formula  symmetry  theory  quadrupole coupling size (N) [MHz]  highest NQR line (N) [MHz]
hexagonal MnN  No. 194  r2SCAN  0.697  0.692